orthorhombic Cu2CaBaO4 [Amm2]; PBE; unit cell volume 244.7 Å³; number of formula units Z 2
CaAl2 [I4/mmm]; MS2; cell volume (Z = 2) 133.0 Å³
triclinic In2MgSeS3 [P1]; PBEsol; unit-cell volume (Z = 1) 179.0 Å³
NbMoSeTe3 [P3m1]; r2SCAN+rVV10; volume of the conventional unit cell 152.3 Å³; number of formula units Z 1
hexagonal CuCsSe [P63/mmc]; BEEF-vdW; unit cell volume (6 atoms) 182.0 Å³
orthorhombic TiAlKO4 [Pnn2]; PBEsol; unit cell volume 447.7 Å³; number of atoms in the cell 28; volume per atom 15.99 Å³
rhombohedral GaInSc2N4 [R-3m]; PBEsol; conventional cell volume (hexagonal axes) 266.3 Å³; number of formula units Z 3
rhombohedral MgPbP2Se6 [R3]; r2SCAN+rVV10; volume of the conventional unit cell (hexagonal axes) 782.4 Å³; number of atoms in the cell 30; volume per atom 26.08 Å³